## K2CeScTe4 [P2/m]
r2SCAN+rVV10 results
E_hull: 23 meV per atom
cohesive energy (E_coh): 4.11 eV atom⁻¹
theoretical density: 4.60 g/cm³
ΔEf with SOC: -1.545 eV atom⁻¹